Formula	Symmetry	System	Theory	Remark	net magnetic moment μ [μB/atom]	experiment
AlMnSb2O8	Cmmm	on the lattice of CrMnSb2O8	r2SCAN meta-GGA	-	0.33	-
calcite-type cobalt(II) carbonate	-	-	HSEsol	in its own antiferromagnetic order	0.00	-
NiTa3S6	P6322	-	r2SCAN meta-GGA	-	0.00	-
Zr3VSb2As2	P-6m2	-	r2SCAN meta-GGA	-	0.23	-
C18H12N2NiS2	P21/c	-	r2SCAN+rVV10	-	0.06	-
cadmium iron oxide	Imma	-	vdW-DF-cx	-	0.00	-
Gd4BiSbS4	P4/mmm	-	GGA-PBEsol	-	2.77	-
Mg2Ni	Cmcm	-	r2SCAN meta-GGA	the magnetic order is undecided	0.08	-
InVF3	Pm-3m	-	r2SCAN+U	-	0.00	-
InGeCrF6	P3	+1.5% uniaxial strain along [11-20], other dimensions held	r2SCAN+rVV10	-	0.33	-
CuAl2CrTi2S8	Cm	-	r2SCAN meta-GGA	-	0.00	-
Mg2HgS3	Cmc21	-	r2SCAN+rVV10	-	0.00	-
Rh5Co	P4/mmm	-	BLYP+SOC	-	0.00	-
Mn3InC	Pm-3m	-	r2SCAN meta-GGA	-	0.00	-
CoIn2TiO6	R3	+2.25% biaxial strain in the (0001) plane	GGA-PBEsol	-	0.30	-
CuCr2O4	I41/amd	-	r2SCANh	-	0.00	saturation moment per atom = 0.071 μB (tetragonally distorted normal spinel)